Simulation summary

Q: What does MACE-MPA-0 (machine-learned potential) give for Al2 Ir1 Mo3 Ta2 (space group P4mm, No. 99)?
A: The lowest optical phonon at the zone centre (negative if imaginary) is 52.51 cm⁻¹.

Task: estimate the GGA-PBEsol result for F3 Fr1 K2 (space group P3̄m1, No. 164) (uniaxial strain ∥ [0001]: +1.2%).
Answer: lowest optical phonon at the zone centre (negative if imaginary) 49.40 cm⁻¹, mean electronic relative permittivity 2.299, long-wavelength refractive index (mean over directions) 1.516 and birefringence (extraordinary less ordinary index) -0.036

Q: What does GGA-PBEsol give for BiMoN3 (space group Cmcm) (-1% biaxial strain in the (001) plane)?
A: The lowest optical phonon at the zone centre (negative if imaginary) is 28.29 cm⁻¹.

Q: What does MACE-MPA-0 (machine-learned potential) give for Ge1 Ni2 Pd2 Si1 (space group P4mm, No. 99)?
A: The lowest optical phonon at the zone centre (negative if imaginary) is 104.5 cm⁻¹.

Task: estimate the SevenNet-0 (machine-learned potential) result for Ag1 Hg2 Mg4 Rh1 (space group R3̄m, No. 166).
Answer: lowest optical phonon at the zone centre (negative if imaginary) 36.24 cm⁻¹

Task: estimate the GGA-PBEsol result for Al1 La1 Te2 (space group Pm, No. 6) (uniaxial strain ∥ [001]: -1.2%).
Answer: lowest optical phonon at the zone centre (negative if imaginary) 76.67 cm⁻¹

Q: What does SevenNet-0 (machine-learned potential) give for Li3 Te2 (space group P4mm, No. 99)?
A: The lowest optical phonon at the zone centre (negative if imaginary) is 66.54 cm⁻¹.

Task: estimate the MACE-MPA-0 (machine-learned potential) result for Pb1 S4 Te1 Zn4 (space group R3m, No. 160).
Answer: lowest optical phonon at the zone centre (negative if imaginary) 11.06 cm⁻¹